First-principles data

[r2SCAN+U+rVV10] BaMn₂O₄ (Ama2): density = 5.70 g/cm³, energy above competing phases = 80 meV/atom
[r2SCAN] ScNbSnB₂ (P3m1): density = 6.55 g/cm³, energy above competing phases = 93 meV/atom, cohesive energy = 5.92 eV/atom, states at Fermi level = 0.39 per eV per atom
[r2SCAN] Na₆BiTeF (I4mm): density = 3.79 g/cm³, cohesive energy = 2.53 eV/atom
[r2SCAN+rVV10] BaSbS₃ (P2₁/c): density = 4.11 g/cm³, cohesive energy = 4.00 eV/atom